Computed values

DFT (LDA) run on tetragonal VNb2MoSi8 (P4/mmm, tetragonal) finished: unit cell volume (Z = 1) = 161.8 Å³
r²SCAN+rVV10 run on monoclinic Cs9Cr2P4H5 (C2/m, monoclinic) finished: cell volume V (Z = 2) = 1284 Å³